First-principles data

| formula | symmetry | functional | result |
|---|---|---|---|
| NiTlCs₂O₄ | Aem2 | r2SCAN+U | largest atom-resolved magnetic moment 1.83 μ_B; μ0M 0.00 T; energy by which FM order is favored over the best competing order -112 meV per magnetic atom |
| Hf₆GeAs₂ | P6̄2m | r2SCAN meta-GGA | ρ 12.46 g/cc; E_coh 6.10 eV per atom; electronic DOS g(EF) 0.29 per eV per atom |